First-principles data

With MACE-MPA-0 (machine-learned potential), we obtain for orthorhombic Mg2Sn2SSe3 (Pmm2) a cell volume V of 192.4 Å³ and a number of formula units Z of 1.